DFT results

## rhombohedral BiGa2FeO6 (space group R3), on the lattice of BiIn2FeO6
PBEsol+DMFT results
largest long-lived d-shell local moment in the paramagnetic state: 4.741 Bohr magnetons
largest unscreened (instantaneous) d-shell local moment: 4.766 Bohr magnetons

## rhombohedral Ni2AuSn2Sb2(0001) surface (space group R-3m), 8.8 Å film
PBEsol+DMFT results
largest long-lived d-shell local moment in the paramagnetic state: 0.102 Bohr magnetons
largest unscreened (instantaneous) d-shell local moment: 0.976 Bohr magnetons
effective mass enhancement: 1.207

## cubic MnPd2Ga (space group Fm-3m)
PBEsol+DMFT results
largest long-lived d-shell local moment in the paramagnetic state: 3.896 Bohr magnetons
largest unscreened (instantaneous) d-shell local moment: 3.990 Bohr magnetons

## orthorhombic Cr3Au5 (space group Cmmm), at 6 GPa
PBEsol+DMFT results
remark: not the ground state
largest long-lived d-shell local moment in the paramagnetic state: 4.430 Bohr magnetons
largest unscreened (instantaneous) d-shell local moment: 4.500 Bohr magnetons